Simulation summary

When orthorhombic Sr-Mg-Ga compound SrMg₄Ga₂ (#65) is calculated with DFT-r2SCAN, the shortest Ga–Ga bond length is 2.52 Å, the minimum Mg–Ga interatomic distance is 2.79 Å and the minimum Sr–Ga interatomic distance is 3.46 Å.
We ran r2SCAN+rVV10 on BaYAgSe3 (Cmcm) and found that its minimum Ag–Se interatomic distance is 2.61 Å, its minimum Y–Se interatomic distance is 2.89 Å and its minimum Ba–Se interatomic distance is 3.22 Å.
When monoclinic potassium zinc indium bromide KZnInBr₄ (#11) is calculated with r2SCAN+rVV10, the minimum Zn–Br interatomic distance is 2.38 Å, the minimum K–Br interatomic distance is 3.24 Å and the minimum In–Br interatomic distance is 3.27 Å.
We ran DFT-r2SCAN on rhombohedral Y-Fe-Co-Ni compound Y₃Fe₆Co₂Ni (#166) and found that its minimum Fe–Co interatomic distance is 2.43 Å, its minimum Fe–Ni interatomic distance is 2.58 Å, its minimum Y–Co interatomic distance is 2.96 Å and its minimum Y–Fe interatomic distance is 2.98 Å.
When orthorhombic barium lead selenide BaPbSe₂ (#25) is calculated with r2SCAN+rVV10, the minimum Pb–Se interatomic distance is 2.97 Å and the minimum Ba–Se interatomic distance is 3.20 Å.
We ran r2SCAN+U on orthorhombic plutonium tantalum oxide PuTa₃O₁₀ (#70) and found that its minimum Pu–O interatomic distance is 1.82 Å and its minimum Ta–O interatomic distance is 1.83 Å.
We ran r2SCAN+rVV10 on monoclinic Ag3 Ge4 Te8 (#12) and found that its minimum Ge–Te interatomic distance is 2.84 Å and its minimum Ag–Te interatomic distance is 2.88 Å.
When tetragonal iridium germanide IrGe₂ (#140) is calculated with DFT-r2SCAN, the shortest Ge–Ge bond length is 2.50 Å and the minimum Ir–Ge interatomic distance is 2.63 Å.
We ran DFT-r2SCAN on YNi3Ge2 (C2/m) and found that its minimum Ni–Ge interatomic distance is 2.29 Å and its minimum Y–Ge interatomic distance is 2.93 Å.
When orthorhombic Zr-Ni-Bi compound ZrNiBi (#63) is calculated with r2SCAN+rVV10, the shortest Ni–Ni bond length is 2.44 Å, the minimum Zr–Ni interatomic distance is 2.68 Å and the minimum Ni–Bi interatomic distance is 2.72 Å.
We ran r2SCAN+U on monoclinic Cu1 Mn1 O6 Te1 (#7) and found that its minimum Mn–O interatomic distance is 1.89 Å, its minimum Te–O interatomic distance is 1.92 Å and its minimum Cu–O interatomic distance is 1.95 Å.
When tetragonal Fe-Co compound Fe₅Co₂ (#139) is calculated with DFT-r2SCAN, the minimum Fe–Co interatomic distance is 2.45 Å and the shortest Fe–Fe bond length is 2.46 Å.
When BeInPO4 (Pna21) is calculated with DFT-r2SCAN, the minimum P–O interatomic distance is 1.53 Å, the minimum Be–O interatomic distance is 1.61 Å and the minimum In–O interatomic distance is 2.46 Å.
When hexagonal hafnium manganese silicide Hf₂Mn₃Si (#194) is calculated with DFT-r2SCAN, the shortest Mn–Mn bond length is 2.46 Å, the minimum Mn–Si interatomic distance is 2.54 Å and the minimum Hf–Mn interatomic distance is 2.94 Å.
When Fr5KBr6 (C2/m) is calculated with r2SCAN+rVV10, the minimum K–Br interatomic distance is 3.38 Å and the minimum Fr–Br interatomic distance is 3.62 Å.
We ran r2SCAN+rVV10 on hexagonal tin disulfide (#194) and found that its minimum Sn–S interatomic distance is 2.57 Å.
We ran DFT-r2SCAN on orthorhombic As1 Nb1 O5 (#33) and found that its minimum As–O interatomic distance is 1.67 Å and its minimum Nb–O interatomic distance is 1.89 Å.
We ran r2SCAN+U on orthorhombic rubidium strontium vanadium fluoride RbSrVF₆ (#74) and found that its minimum V–F interatomic distance is 1.91 Å, its minimum Sr–F interatomic distance is 2.36 Å and its minimum Rb–F interatomic distance is 2.82 Å.
We ran DFT-r2SCAN on rhombohedral barium silver fluoride BaAgF₆ (#166) and found that its minimum Ag–F interatomic distance is 1.98 Å and its minimum Ba–F interatomic distance is 2.81 Å.
We ran DFT-r2SCAN on La12Ir5Pt2 (C2/m) and found that its minimum La–Ir interatomic distance is 2.80 Å and its minimum La–Pt interatomic distance is 2.91 Å.
When triclinic C₂₂H₂₄O₁₆Sm₂ (#2) is calculated with r2SCAN+rVV10, the minimum H–O interatomic distance is 0.98 Å, the minimum H–C interatomic distance is 1.08 Å, the minimum C–O interatomic distance is 1.25 Å, the shortest C–C bond length is 1.39 Å and the minimum Sm–O interatomic distance is 2.30 Å.
When orthorhombic Sr-In-Sn compound SrIn₂Sn₆ (#65) is calculated with DFT-r2SCAN, the shortest Sn–Sn bond length is 2.92 Å, the shortest In–In bond length is 3.30 Å and the shortest Sr–Sr bond length is 3.30 Å.
When cubic Mg-Ir compound MgIr (#221) is calculated with DFT-r2SCAN, the minimum Mg–Ir interatomic distance is 2.68 Å.
When cubic Zr-Pd-Ga compound Zr₄Pd₇Ga₆ (#229) is calculated with DFT-r2SCAN, the minimum Pd–Ga interatomic distance is 2.58 Å and the minimum Zr–Pd interatomic distance is 2.92 Å.